r2SCAN run on Lu5Y11O24 (space group P1) finished: maximum thickness-shear electromechanical coupling coefficient k² = 0.0 %, maximum e_31,f of a clamped film = 0.03 C/m², maximum energy harvesting figure of merit = 0.01 GPa
r2SCAN + SOC run on BiGaS3 (space group Ama2), holes finished: thermopower at 300 K for a doping level of 1e+18 cm⁻³ = 620 μV K⁻¹, thermopower at 300 K for a doping level of 1e+19 cm⁻³ = 423 μV K⁻¹, thermopower at 300 K for a doping level of 1e+20 cm⁻³ = 235 μV K⁻¹, thermopower at 300 K for a doping level of 1e+21 cm⁻³ = 79 μV K⁻¹
r2SCAN run on Ba2ZnF6 (space group I4/mmm) (remark: has imaginary modes) finished: largest imaginary phonon frequency = -81 cm-1, phonon cut-off frequency ν_max = 502 cm-1, maximum ω_LO(Γ) = 502 cm-1
r2SCAN run on HgCo(SCN)₄ (space group I4̄) finished: V_zz(Co) = 1.33 ×10²¹ V/m², η_Q(Co) = 0.00, absolute value of the nuclear quadrupole coupling constant of cobalt = 13.5 MHz, position of the highest-frequency peak in the cobalt NQR spectrum = 2.89 MHz, η_Q(C) = 0.01
r2SCAN run on TbNiSi₂ (space group Cmcm) finished: interband imaginary permittivity ε″ at 0.5 eV = 37, interband imaginary permittivity ε″ at 0.75 eV = 21, interband imaginary permittivity ε″ at 1 eV = 16, interband imaginary permittivity ε″ at 1.25 eV = 16, interband imaginary permittivity ε″ at 1.5 eV = 17, interband imaginary permittivity ε″ at 2 eV = 18
r2SCAN run on BaGaSn (space group P6₃/mmc) (remark: metallic, and in good metals electrons carry most of the heat) finished: Pugh's ductility index (B/G) = 1.38, longitudinal sound velocity = 3.69 km s⁻¹, shear sound velocity = 2.24 km s⁻¹, average sound speed v_avg = 2.48 km s⁻¹, characteristic Debye temperature Θ = 232 K, theoretical minimum κ_L = 0.45 W/m-K
r2SCAN run on K₂Tl(CO₃)₂ (space group C2/m) finished: optical dielectric constant (real part, 633 nm) = 2.1, imaginary part of the dielectric constant at a wavelength of 633 nm = 0.10
r2SCAN run on In4Al2P3Sb3 (space group P3m1), +1.6% uniaxial strain along [11-20] finished: minimum optical phonon frequency ω_min at the Γ point (imaginary modes negative) = 27.01 cm-1